DFT results

DFT-r2SCAN gives HfTa3Si2 (hafnium tantalum silicide) (Fmm2, orthorhombic) a bulk modulus of 206 GPa.

DFT-r2SCAN predicts that LaNdGa2O6 (lanthanum neodymium gallium oxide) (P2_1/m, monoclinic) has a bulk modulus of 182 GPa.

r²SCAN+U gives KNaBaCu4O8 (Pmmn, orthorhombic) a bulk modulus of 57 GPa.

Experimentally, Fe (Im-3m) has a bulk modulus of 168.3 GPa (isothermal). EAM (force field) predicts that A15 Fe has a bulk modulus of 135 GPa.

PET-OMat-S (machine-learned potential) gives the Pt-Ni-Cu-Al compound PtNi2Cu3Al6 (I4mm, tetragonal) a bulk modulus of 141 GPa.

r²SCAN+rVV10 predicts that KYSe2 (potassium yttrium selenide) (R-3m, rhombohedral) has a bulk modulus of 42 GPa.

DFT-r2SCAN predicts that LaScPd5Si2 (P4/mmm) has a bulk modulus of 131 GPa.

DFT-r2SCAN predicts that the Y-Ag-In compound Y3Ag2In3 (P-62m, hexagonal) has a bulk modulus of 68 GPa.

r²SCAN+rVV10 predicts that Ba3AlN3 (P21/c) has a bulk modulus of 69 GPa.

DFT-PBEsol predicts that Ba2Li3Al (Cm) has a bulk modulus of 15 GPa.

rVV10 gives Zr2SnS2Se4 (P3m1, trigonal) a bulk modulus of 36 GPa.

DFT-r2SCAN gives apatite-type Sr5V3O12Cl a bulk modulus of 62 GPa.

r²SCAN+D4 gives LiAgZn2Si2O6(OH)2 (P1) a bulk modulus of 94 GPa.

DFT-r2SCAN predicts that the Sc-Mg-Pt compound Sc4MgPt5 (P4/mmm, tetragonal) has a bulk modulus of 145 GPa.

r²SCAN+U predicts that Li11NiV3O10F5 (C2) has a bulk modulus of 105 GPa.

DFT-r2SCAN predicts that Ti2V2Mo3 (R-3m) has a bulk modulus of 177 GPa.

DFT-r2SCAN predicts that ScIr2PdB (scandium iridium palladium boride) (P4/mmm, tetragonal) has a bulk modulus of 224 GPa.

Experimentally, BaS (Fm-3m) has a bulk modulus of 55.6 GPa. r²SCAN+rVV10, Reuss's bound at 300 K gives rock-salt BaS (Fm-3m) a bulk modulus of 45 GPa.

r²SCAN+rVV10 gives AgHg2AlTe4 (silver mercury aluminum telluride) (I-42m, tetragonal) a bulk modulus of 46 GPa.

DFT-r2SCAN gives Mn2Ga2Si (manganese gallium silicide) (P-3m1, trigonal) a bulk modulus of 113 GPa.

r²SCAN+rVV10 gives the Li-Mg-Au-Sn compound LiMgAuSn (F-43m, cubic) a bulk modulus of 74 GPa.

DFT-r2SCAN predicts that FeSi-type RuSi has a bulk modulus of 222 GPa.

DFT-r2SCAN gives the K-Au-Hg compound KAuHg (Pnma, orthorhombic) a bulk modulus of 32 GPa.

DFT-r2SCAN predicts that WMo2O8 (P-3m1) has a bulk modulus of 43 GPa.